HoMn2Ge2(103) surface (I4/mmm, No. 139), Mn-terminated, with Ge beneath by DFT-r2SCAN -> surface energy σ 1.02 J/m^2